DFT results

formula  symmetry  method  remark  result
TeO2  Fdd2, No. 43  r2SCAN  doubtful: it relaxed to a cell whose proportions differ from the given one's by over 8%  unit cell volume (Z = 8) 380.1 Å³
Ti2NbSe4  C2/m, No. 12  r2SCAN  -  unit-cell volume 284.2 Å³; number of formula units Z 2